1. Ba1 P2 Pt2 Y1(11-20) surface (space group P-3m1, No. 164), 6.2 Å slab: PBEsol work function 3.7 eV
2. As1 Ge1 Th2(10-14) surface (space group R-3m, No. 166): r²SCAN work function 3.2 eV